First-principles data

zircon-type lutetium orthovanadate, +1.5% biaxial strain in the (001) plane / r2SCAN / E(ε) − E(0) 4.025 meV atom⁻¹ / mean in-plane normal stress in the tension-positive convention 3.805 GPa
calcium nickel silicide Ca3Ni4Si4 (I-43m) / r2SCAN / phonon energy ħω below which 50% of the resistivity ρ(77 K) arises 19 meV
crystalline Zr3Ti/a-HfSiO4, with 4.5 interfacial O atoms per nm² / r2SCAN (remark: a learned potential made the glass; this method failed its lab check) / Φm,eff 3.716 eV
cesium copper cadmium fluoride Cs3CuCd2F9 (C2/m) / r²SCAN+U / energy above the convex hull 13 meV atom⁻¹ / volumetric mass density 5.62 g/cc
potassium sodium manganese chloride KNaMnCl6 (P312) / r²SCAN+rVV10 / highest spin magnetic moment among all atomic sites 2.982 μB
Sc2Rh3Ir3 (Pmmm) / r2SCAN / L* value 88 / redness (a*) -4 / CIELAB yellow-blue coordinate b* 17 / chroma C* 17
strontium palladium phosphide SrPdP (P-6m2) / SevenNet-0 (machine-learned potential) / lowest zone-center optical phonon frequency (negative if imaginary) 77.49 cm^-1
Ti6Pt7Al16 intermetallic (Fm-3m), (111) slab, outermost layer 3 Ti, subsurface 3 Al and, on the other side, outermost layer 3 Al, subsurface Al / r2SCAN / mean surface excess energy per unit area 1.55 J/m² / average tensile surface stress (τ11 + τ22)/2 2.3 N/m